| Crystal | Symmetry | Method | Result |
|---|---|---|---|
| Ag₂GeHgS₂Se₂ | C2 | r2SCAN+rVV10 | unit-cell volume (Z = 2) 389.3 Å³; volume per atom 24.33 Å³ |
| anti-Ruddlesden–Popper Ca4As2O | I4/mmm | r2SCAN | unit-cell volume 316.4 Å³; number of atoms in the cell 14 |
| AsBrClCuLi₄ | Imm2 | r2SCAN+D3(BJ) | unit-cell volume 340.6 Å³; number of formula units Z 2 |
| Si4P2S5 | P42/mcm | r2SCAN | unit-cell volume 1700 Å³; number of formula units Z 4 |
| CuFe₄NiPd₂ | P4/mmm | PBEsol | unit-cell volume (Z = 1) 97.13 Å³ |
| Mg₃Na₅O₁₀Sb₂ | P1 | r2SCAN+U | unit-cell volume 455.6 Å³; number of atoms in the cell 40; volume per atom 11.39 Å³ |
| L12 Pd₃Ti | - | r2SCAN | unit-cell volume (4 atoms) 59.08 Å³; volume per atom 14.77 Å³ |
| AsGe₂P₃Zn₂ | C2 | LDA | unit-cell volume 319.9 Å³; number of formula units Z 2; volume per atom 19.99 Å³ |
| BaISe | C2/m | r2SCAN | unit-cell volume (Z = 4) 478.1 Å³ |
| NaO₄V₂ | C2/c | r2SCAN+rVV10 | unit-cell volume (Z = 4) 322.0 Å³ |
| AlBa₂Ca | P4/mmm | r2SCAN+SOC | unit-cell volume (4 atoms) 179.1 Å³ |
| B₇N₆P | R3m | PBEsol | unit-cell volume (hexagonal axes, 42 atoms) 273.9 Å³ |
| NZP-type O₁₂P₃TlZr₂ | - | r2SCAN | unit-cell volume (hexagonal axes, Z = 6) 1611 Å³; volume per atom 14.92 Å³ |
| CoGeZr | Pnma | r2SCAN | unit-cell volume (12 atoms) 184.1 Å³ |
| BaO₅PbZr | C2/c | MACE-MPA-0 (machine-learned potential) | unit-cell volume 556.2 Å³; number of formula units Z 4 |
| Br₃ClGe₂Y₄ | Cm | rVV10 | unit-cell volume 573.1 Å³; number of formula units Z 2 |
| Mn6SnBi | P-6m2 | PBE | unit-cell volume 115.0 Å³; number of formula units Z 1; volume per atom 14.38 Å³ |
| MnRu₃Si₆ | P4̄c2 | r2SCAN | unit-cell volume 270.8 Å³; number of atoms in the cell 20 |
| Ba5AgAu2 | I4/mcm | r2SCAN | unit-cell volume (32 atoms) 1270 Å³ |
| FePd6Sb | P4/mmm | PET-OMat-S (machine-learned potential) | unit-cell volume (Z = 1) 125.2 Å³ |
| CaZnSi2 | R-3m | PET-OMAD-S (machine-learned potential) | unit-cell volume (hexagonal axes, 12 atoms) 229.4 Å³ |
| stannic sulfide (SnS₂) | Pnnm | HISS | unit-cell volume (6 atoms) 157.6 Å³; volume per atom 26.27 Å³ |
| N₄Nb₂TaTi | P4mm | PBEsol | unit-cell volume (Z = 1) 81.82 Å³ |
| CuGaHg₂Te₄ | I4̄2m | HSE06 | unit-cell volume (16 atoms) 500.3 Å³ |